Calculated properties

Formula & Space group & Theory & Result \\
\hline
ZrSSe & Cm, No. 8 & r2SCAN+D3(BJ) & volume of the unit cell 435.9 Å³; number of formula units Z 6 \\
ordered Ga$_{0.4}$Al$_{0.6}$As & R3m, No. 160 & DFT (PBEsol) & volume of the unit cell (hexagonal axes, 30 atoms) 683.2 Å³; volume per atom 22.77 Å³ \\
RbNiAsO4 & R-3 & r2SCAN+U & volume of the unit cell (hexagonal axes) 648.9 Å³; number of atoms in the cell 42 \\
PtTa$_{4}$C$_{4}$Sn & P3m1, No. 156 & DFT (PBEsol) & volume of the unit cell 155.8 Å³; number of atoms in the cell 10 \\
ZnSn3O7 & P-1 & r2SCAN meta-GGA & volume of the unit cell 258.5 Å³; number of formula units Z 2 \\
NbP & I41md & AM05 & volume of the unit cell (Z = 4) 123.8 Å³; volume per atom 15.47 Å³ \\
HfTaN$_{2}$ & P4/mmm, No. 123 & r2SCAN meta-GGA & volume of the unit cell (Z = 1) 44.32 Å³; volume per atom 11.08 Å³ \\
CuPtS$_{4}$ & C2/c, No. 15 & r2SCAN+rVV10 & volume of the unit cell (Z = 4) 520.8 Å³; volume per atom 21.70 Å³ \\
Ba$_{3}$SiO & Pm$\bar{3}$m, No. 221 & SevenNet-0 (machine-learned potential) & volume of the unit cell (Z = 1) 162.9 Å³ \\
AlGaNAs & Pm & PET-OMAD-S (machine-learned potential) & volume of the unit cell (Z = 2) 140.5 Å³ \\
TaWMoP$_{3}$ & P$\bar{6}$, No. 174 & PBE+rVV10L & volume of the unit cell (Z = 1) 89.61 Å³ \\
Ga$_{4}$NPAs$_{2}$ & P$\bar{4}$m2, No. 115 & GFN1-xTB (tight binding) & volume of the unit cell 163.0 Å³; number of atoms in the cell 8 \\
AgPb$_{4}$O$_{4}$Cl & P4/n, No. 85 & r2SCAN+rVV10 & volume of the unit cell 415.8 Å³; number of atoms in the cell 20 \\
ZnTe & F-43m & SG4 & volume of the unit cell 222.9 Å³; number of formula units Z 4; volume per atom 27.86 Å³ \\
Mg3Te2Cl2 & I213 & DFT (PBEsol) & volume of the unit cell (Z = 4) 689.8 Å³; volume per atom 24.64 Å³ \\
CuW$_{3}$ & Fm$\bar{3}$m, No. 225 & RPBE & volume of the unit cell 246.0 Å³; number of atoms in the cell 16 \\
BaZnAg$_{2}$Ga & I4mm, No. 107 & PET-OMAD-S (machine-learned potential) & volume of the unit cell 224.1 Å³; number of formula units Z 2 \\
LiTaOsSi & F$\bar{4}$3m, No. 216 & mBEEF & volume of the unit cell (Z = 4) 213.8 Å³ \\
ZnCdSe$_{4}$ & P2$_{1}$/c, No. 14 & HSE06 hybrid DFT & volume of the unit cell 273.9 Å³; number of formula units Z 2 \\
Na$_{2}$CoSe$_{2}$ & Ibam, No. 72 & r2SCAN meta-GGA & volume of the unit cell 458.2 Å³; number of formula units Z 4 \\
Ga$_{4}$PAs$_{3}$ & P$\bar{4}$3m, No. 215 & r2SCAN meta-GGA & volume of the unit cell 178.3 Å³; number of formula units Z 1 \\
indium & I4/mmm, No. 139 & DFT (PBEsol) & volume of the unit cell (2 atoms) 51.10 Å³ \\
NiCoO$_{2}$ & R$\bar{3}$m, No. 166 & PET-OMat-S (machine-learned potential) & volume of the unit cell (hexagonal axes, Z = 3) 120.5 Å³ \\
Ga2AlAs3 & Imm2 & DFT (PBEsol) & volume of the unit cell 276.1 Å³; number of atoms in the cell 12 \\